| compound | symmetry | method | result |
|---|---|---|---|
| CoPtFe2 | Pmmm | DFT-PBEsol | conventional cell volume 48.74 Å³; number of atoms in the cell 4 |
| VTiGe4 | F222 | DFT (r2SCAN) | conventional cell volume (Z = 4) 362.8 Å³ |
| ScCoLa2O6 | P21/c | DFT-PBE | conventional cell volume (Z = 2) 245.0 Å³ |
| Zn2GeS4 | I-4 | DFT (r2SCAN) | conventional cell volume (Z = 2) 289.2 Å³; volume per atom 20.66 Å³ |
| AlInAu2Pd2Ti2 | P-4m2 | DFT-PBEsol | conventional cell volume 129.2 Å³; number of formula units Z 1 |
| TiTaN2 | P31m | HISS | conventional cell volume 128.4 Å³; number of atoms in the cell 12; volume per atom 10.70 Å³ |
| Cd2SSe | P3m1 | PW91 | conventional cell volume 111.5 Å³; number of formula units Z 1 |
| Ge2TeSe | Pm | r²SCAN+rVV10 | conventional cell volume (4 atoms) 101.9 Å³ |